Within r2SCAN+rVV10, the 121Sb nuclear gamma resonance (NGR) spectrum of ordered Rb1.5Na0.5AuSb (space group Pm) is found to have a mean isomer shift against InSb of 0.89 mm/s.

The 121Sb nuclear gamma resonance (NGR) spectrum of Sb2AsP (space group Cm) was studied in r2SCAN+rVV10, where its mean isomer shift against InSb equals -2.87 mm/s.